compound, space group, system, theory, remark, emission width at 300 K (electron capture at charge 0) [eV]
wurtzite BeSe, P6_3mc, copper on the beryllium site, r2SCAN with HSE06 band edges, further charges may be stable, 0.26